DFT results

* FeCoSi (space group P-3m1, no. 164), neutral V_{Fe} defect: r2SCAN vacancy-induced change in total magnetic moment -1.99 Bohr magnetons
* Fm-3m SrF2(110) on P213 ZrOS(110): r2SCAN+rVV10 interface separation energy 1.41 J/m2, shortest distance across the interface 2.19 Å, interface dipole (ID) -2.30 eV